Simulation summary

- monoclinic Ba₃RuO₆ in P2₁/c: r²SCAN unit cell volume 334.0 Å³, number of formula units Z 2
- B2 ScCu in Pm-3m: r²SCAN unit cell volume 33.90 Å³, number of formula units Z 1, volume per atom 16.95 Å³
- orthorhombic ScAl₄P₃Se₃ in Pmm2: r²SCAN volume of the conventional unit cell 262.2 Å³, number of formula units Z 1, volume per atom 23.84 Å³
- NaIr2O6 in P-31m: r²SCAN conventional cell volume 116.8 Å³, number of atoms in the cell 9
- hexagonal copper silver selenide in P6₃/mmc: SevenNet-l3i5 (machine-learned potential) cell volume (Z = 2) 110.6 Å³
- orthorhombic EuBiW₂O₉ in Pnma: B3LYP volume of the conventional unit cell 758.7 Å³, number of formula units Z 4
- TaPt2 in Fd-3m: revTPSS unit-cell volume (Z = 8) 387.8 Å³
- orthorhombic La₄NiPdN₄ in Cmmm: r²SCAN volume of the conventional unit cell (Z = 2) 349.5 Å³, volume per atom 17.47 Å³
- Sr3ZnHF7 in Amm2: SevenNet-0 (machine-learned potential) unit cell volume 377.6 Å³, number of atoms in the cell 24
- antifluorite Li2Te in Fm-3m: vdW-DF-cx unit cell volume 275.6 Å³, number of formula units Z 4, volume per atom 22.97 Å³
- orthorhombic La₃As₂O in Immm: HSE06 unit-cell volume 301.8 Å³, number of atoms in the cell 12
- tetragonal Hf₂Co₂Ag in P4/mbm: PET-OMat-S (machine-learned potential) unit-cell volume 161.5 Å³, number of formula units Z 2